DFT results

At the PET-OMat-S (machine-learned potential) level, Al1 Ga7 Pt4 (Amm2, orthorhombic) shows a cell volume V of 433.0 Å³ and a number of formula units Z of 2. At the AM05 level, BaYO3 (Imma) shows a cell volume V of 333.1 Å³ and a number of formula units Z of 4. According to r²SCAN, Ni1 Te4 Zr2 (P$\bar{1}$, triclinic) has a cell volume V (Z = 2) of 415.4 Å³. At the PBEsol level, Cu1 Sn3 (P6$_3$/mmc, hexagonal) shows a cell volume V (8 atoms) of 189.2 Å³. At the r²SCAN level, Li2CaMgAl2N4 (P-1) shows a cell volume V (Z = 2) of 223.0 Å³. According to PBE, Al1 B1 P2 (P3m1, trigonal) has a cell volume V of 64.49 Å³ and a number of formula units Z of 1. At the r²SCAN level, Al2 C3 W5 (R$\bar{3}$m, rhombohedral) shows a cell volume V (hexagonal axes) of 383.3 Å³ and a number of atoms in the cell of 30. At the r²SCAN level, Al4GaN5 (R-3m) shows a cell volume V (hexagonal axes) of 253.9 Å³, a number of formula units Z of 3 and a volume per atom of 8.463 Å³. At the r2SCAN+D4 level, skutterudite LaOs$_4$Sb$_{12}$ shows a cell volume V (Z = 2) of 813.6 Å³. At the r²SCAN level, Al1 Nb1 Pt1 (F$\bar{4}$3m, cubic) shows a cell volume V of 220.6 Å³, a number of formula units Z of 4 and a volume per atom of 18.39 Å³. At the LDA level, WMoO6 (Imma) shows a cell volume V (32 atoms) of 436.0 Å³. At the r²SCAN level, Ca1 Pd1 Sb1 (Pnma, orthorhombic) shows a cell volume V of 271.7 Å³, a number of atoms in the cell of 12 and a volume per atom of 22.64 Å³.